Computed values

* Al<sub>4</sub>BeMgN<sub>8</sub>Si<sub>2</sub> (space group Pm): DFT-r2SCAN formation energy from the elements -1.48 eV per atom
* Ca<sub>2</sub>H<sub>6</sub>PdPt (space group Fm-3m): DFT-HSE06 calculated energy gap 0.00 eV
* CrO<sub>8</sub>P<sub>2</sub>Sn (space group P2<sub>1</sub>/m): DFT-HSE06 calculated smallest direct gap 1.83 eV, bandgap calculated with spin–orbit coupling (SOC) 1.83 eV
* As<sub>3</sub>Ca<sub>2</sub>Mg<sub>2</sub> (space group C2/m), (10-1) face, terminated by Mg over CaAs<sub>2</sub>, from the bulk band edges: DFT-HSE06 surface electron affinity χ 2.73 eV
* Au<sub>7</sub>IP<sub>10</sub> (space group P-62m): DFT-r2SCAN bulk modulus K 89 GPa
* CoPt3O8 (space group R-3m), at 600 K: r2SCAN+rVV10 wavenumber below which modes carry 50% of the heat in a polycrystal with 100 nm grains 111 cm⁻¹, wavenumber below which modes carry 90% of the heat in a polycrystal with 100 nm grains 228 cm⁻¹
* Sb<sub>2</sub>Th (space group P4/nmm): r2SCAN+rVV10 barycentre of the filled part of the Sb 5p band referenced to the Fermi energy -2.33 eV
* NaS<sub>4</sub>Tl<sub>2</sub>U (space group P2/m): r2SCAN+rVV10 largest sphere-integrated spin magnetic moment 1.20 μ_B
* Ba<sub>4</sub>GaO<sub>12</sub>Sb<sub>3</sub> (space group I4<sub>1</sub>/amd): perturbation theory for the dielectric response (r2SCAN) electronic dielectric constant used for the polaron calculation 6.32
* Ca2P2Se6 (space group P21/c): AMSET without the carriers' screening of phonons (r2SCAN's bands fitted to HSE06's, with spin-orbit coupling) relative contribution of polar optical phonons to electron scattering in the pure crystal at 600 K 98 %, AMSET n-type PF_best/PF_worst at 600 K and the optimal doping for the best axis 2.4, (S²σ)_max along the best-performing axis (n-type, T = 600 K, AMSET) 7.3 μW/(cm K²), electrical conductivity at an electron concentration of 10¹⁹ cm⁻³ and 600 K (AMSET) 3 S/cm, μ<sub>e</sub> (n = 10¹⁹ cm⁻³, 600 K, AMSET) 2 cm²/Vs
* Ta4Co2C (space group Fd-3m), neutral Co vacancy, Co-rich: DFT-r2SCAN unrelaxed defect formation energy 2.35 eV, change in net magnetic moment -1.9 μ_B
* KGdMgTe3 (space group Cmcm): r2SCAN+rVV10 shifted to the HSE06 gap calculated offset of the absorption onset above the band gap 0.20 eV, direct absorption edge (α = 10 μm⁻¹) 2.76 eV, α at 589 nm (direct transitions only) 0.00 per μm, photovoltaic efficiency limit of a 0.5 μm film from direct optical transitions 11.2 %